{"formula": "GaBe₂CuS₄", "sg": "I4̄2m", "xc": "r2SCAN", "vibrational entropy (50 K) [J/(mol K)]": 11.2, "vibrational entropy (100 K) [J/(mol K)]": 44.0, "vibrational entropy (200 K) [J/(mol K)]": 114.4, "vibrational entropy (298 K) [J/(mol K)]": 174.4, "vibrational entropy (600 K) [J/(mol K)]": 299.2, "vibrational entropy (1000 K) [J/(mol K)]": 398.4}
{"formula": "AuPtV₆", "sg": "Pm3̄", "xc": "r2SCAN", "energy above hull [meV/atom]": 22, "cohesive energy [eV/atom]": 4.94, "states at Fermi level [per eV per atom]": 0.85, "unenhanced Sommerfeld coefficient [mJ/(mol K²)]": 16.00, "density [g/cm³]": 10.24, "formation energy with spin-orbit coupling [eV/atom]": -0.327}
{"formula": "CoNbGe", "sg": "P6₃mc", "xc": "PBEsol+DMFT", "electronic heat capacity coefficient γ [mJ/(mol K²)]": 2.316}
{"formula": "Al₁₂Sr", "sg": "I4/mmm", "xc": "r2SCAN", "energy above hull [meV/atom]": 51, "cohesive energy [eV/atom]": 3.50, "states at Fermi level [per eV per atom]": 0.41, "unenhanced Sommerfeld coefficient [mJ/(mol K²)]": 12.5, "density [g/cm³]": 2.90}
{"formula": "L12 Ni₃Ge", "xc": "r2SCAN, quasi-harmonic to first order, at constant pressure, with the electrons' part, if any", "heat capacity at constant pressure at 300 K by r2SCAN [J/(mol K)]": 96.0}
{"formula": "Y₂YbSe₄", "sg": "Pnma", "xc": "r2SCAN+rVV10", "energy above hull [meV/atom]": 0.0, "cohesive energy [eV/atom]": 5.33, "states at Fermi level [per eV per atom]": 0.38, "unenhanced Sommerfeld coefficient [mJ/(mol K²)]": 6.30, "density [g/cm³]": 6.06, "formation energy with spin-orbit coupling [eV/atom]": -2.216}
{"formula": "Cu₁₀Sn₃ with 3 of 6 Sn atoms replaced by Sb", "xc": "r2SCAN", "volume change on forming from the elements [%]": -9.79, "heat of formation [eV/atom]": 0.0619, "energy above competing phases [eV/atom]": 0.0739}
{"formula": "Rh₄Mg₃Ge", "sg": "I4/mmm", "xc": "r2SCAN", "energy above hull [meV/atom]": 0.0, "cohesive energy [eV/atom]": 4.47, "states at Fermi level [per eV per atom]": 0.31, "unenhanced Sommerfeld coefficient [mJ/(mol K²)]": 5.92, "density [g/cm³]": 8.12}
{"formula": "Sc3Ga5O12", "sg": "Ia-3d", "xc": "r2SCAN, harmonic", "ratio of the lowest phonon gap's upper edge to its lower (1 if there is no gap) by r2SCAN": 1.02, "zero-point energy by r2SCAN [meV per atom]": 69.9, "vibrational entropy at 298 K by r2SCAN [J/(mol K)]": 358}
{"formula": "RuPt", "sg": "R3̄m", "xc": "PBEsol+DMFT", "electronic heat capacity coefficient γ [mJ/(mol K²)]": 8.764}
{"formula": "AgPd₂RhBa₆", "sg": "R3", "xc": "r2SCAN", "energy above hull [meV/atom]": 47, "cohesive energy [eV/atom]": 3.20, "states at Fermi level [per eV per atom]": 0.45, "unenhanced Sommerfeld coefficient [mJ/(mol K²)]": 10.6, "density [g/cm³]": 5.23}
{"formula": "AlGaCu₂Pd₂Ti₂", "sg": "P4̄m2", "xc": "r2SCAN", "energy above hull [meV/atom]": 19, "cohesive energy [eV/atom]": 4.50, "states at Fermi level [per eV per atom]": 0.44, "unenhanced Sommerfeld coefficient [mJ/(mol K²)]": 8.32, "density [g/cm³]": 7.79}
{"formula": "NiCr₃P₆O₂₄", "sg": "P1", "xc": "r2SCAN+U", "energy above hull [meV/atom]": 123, "states at Fermi level [per eV per atom]": 0.19, "unenhanced Sommerfeld coefficient [mJ/(mol K²)]": 15.6, "density [g/cm³]": 3.17}
{"formula": "amorphous SiAlON (31.4 at.% Si, 8.9 at.% Al, 26.9 at.% O and 32.8 at.% N)", "xc": "r2SCAN+rVV10", "remark": "a learned potential made the glass", "vibrational entropy at 300 K [k_B per atom]": 1.37, "zero-point energy [meV/atom]": 106}
{"formula": "Y2PS", "sg": "R-3m", "xc": "r2SCAN", "energy above hull [meV/atom]": 0.0, "cohesive energy [eV/atom]": 5.79, "states at Fermi level [per eV per atom]": 0.31, "unenhanced Sommerfeld coefficient [mJ/(mol K²)]": 2.96, "density [g/cm³]": 4.53}
{"formula": "Ba2SrGe2", "sg": "C2/c", "xc": "r2SCAN", "energy above hull [meV/atom]": 65, "cohesive energy [eV/atom]": 3.35, "states at Fermi level [per eV per atom]": 0.07, "unenhanced Sommerfeld coefficient [mJ/(mol K²)]": 0.90, "density [g/cm³]": 4.53}
{"formula": "CuTi₄N₂", "sg": "Cmcm", "xc": "PBEsol+DMFT at 600 K with a fixed double counting", "magnetic ions' share of the states at the poorer edge of the gap by DMFT, taken as 0 if there is no gap or a wide band sets it [%]": 0.00, "electronic heat capacity coefficient by DMFT [mJ/(mol K²)]": 10.43}
{"formula": "Ga₂La₃", "sg": "C2/c", "xc": "r2SCAN", "energy above hull [meV/atom]": 1, "cohesive energy [eV/atom]": 4.08, "states at Fermi level [per eV per atom]": 0.56, "unenhanced Sommerfeld coefficient [mJ/(mol K²)]": 6.60, "density [g/cm³]": 6.54}
{"formula": "GaIn₄Ba", "sg": "Cmcm", "xc": "r2SCAN", "energy above hull [meV/atom]": 101, "cohesive energy [eV/atom]": 2.74, "states at Fermi level [per eV per atom]": 0.43, "unenhanced Sommerfeld coefficient [mJ/(mol K²)]": 6.12, "density [g/cm³]": 6.60}
{"formula": "IrCo", "sg": "I41/amd", "case": "(001) surface, 5.6 Å film", "xc": "PBEsol+DMFT", "electronic heat capacity coefficient γ [mJ/(mol K²)]": 12.592}
{"formula": "Hf2Ni5P3", "sg": "Cmc21", "xc": "r2SCAN", "energy above hull [meV/atom]": 79, "cohesive energy [eV/atom]": 5.45, "states at Fermi level [per eV per atom]": 0.40, "unenhanced Sommerfeld coefficient [mJ/(mol K²)]": 9.4, "density [g/cm³]": 9.74, "formation energy with spin-orbit coupling [eV/atom]": -0.837}
{"formula": "PtBaO₃", "sg": "P6₃mc", "xc": "r2SCAN", "isochoric heat capacity (50 K) [J/(mol K)]": 27.0, "isochoric heat capacity (100 K) [J/(mol K)]": 48.5, "isochoric heat capacity (200 K) [J/(mol K)]": 80.5, "isochoric heat capacity (298 K) [J/(mol K)]": 98.5, "isochoric heat capacity (600 K) [J/(mol K)]": 117.0, "isochoric heat capacity (1000 K) [J/(mol K)]": 122.0}
{"formula": "Ga₂NiRh₃", "sg": "P3̄m1", "xc": "PBEsol+DMFT", "electronic heat capacity coefficient γ [mJ/(mol K²)]": 25.494}
{"formula": "AlAg₃Y₄", "sg": "P4/mmm", "xc": "r2SCAN", "energy above hull [meV/atom]": 6, "cohesive energy [eV/atom]": 3.94, "states at Fermi level [per eV per atom]": 0.65, "unenhanced Sommerfeld coefficient [mJ/(mol K²)]": 12.24, "density [g/cm³]": 6.16}